Computed values

* AuNb2Pd (P4/mmm, no. 123): r²SCAN Fermi-level density of states g(EF) in the presence of SOC 0.64 per eV per atom